- Co4AlS8 [F-43m]: r2SCAN meta-GGA ρ 3.98 g/cc